DFT results

Compound; Space group; System; Functional; E_m(V_Na) along the lowest-barrier path (MLIP) [eV]
RbNa3Mg4F12; R3; ion: Na, by: vacancy, directions: 1; a learned potential (on structures that it relaxed and DFT didn't); 1.06